tetragonal germanium (P4<sub>3</sub>2<sub>1</sub>2)
functional: r²SCAN
powder SHG coefficient: 0.00 pm/V
maximum second-order NLO coefficient d for co-polarized fundamental and SH waves: 0.00 pm/V

trigonal RhCaIO<sub>6</sub> (P-31c)
functional: r²SCAN
m<sub>e</sub>* (DOS): 1.1 m_e
effective density of states in the conduction band at room temperature: 2.8e+19 per cm³
gap to the next-higher conduction band: 0.46 eV
hole mass: 7.0 m_e
density of states effective mass of holes: 20 m_e
valence-band effective DOS at room temperature: 2.3e+21 per cm³